{"compound": "ScNi4Tl", "space_group": "F-43m", "method": "r2SCAN meta-GGA", "magnetic moment [μB/formula unit]": 0.00}
{"compound": "CoCu2Sr2O2Se2", "space_group": "I4/mmm", "method": "r2SCAN meta-GGA", "magnetic moment per formula unit [μB]": 0.00}
{"compound": "Al2SmPrO6", "space_group": "R32", "method": "r2SCAN meta-GGA", "remark": "4f moments left out", "net moment per formula unit [μB]": 0.00}
{"compound": "In4SrLi", "space_group": "Immm", "method": "r2SCAN meta-GGA", "total spin moment [μB per formula unit]": 0.00}